Simulation summary

We ran MACE-MPA-0 (machine-learned potential) on Zr2NbAuN [P4/mmm] and found that its volume of the conventional unit cell is 83.73 Å³ and its number of atoms in the cell is 5.
We ran PBE0 on alpha-Na₃AlF₆ and found that its unit-cell volume is 236.6 Å³ and its number of formula units Z is 2.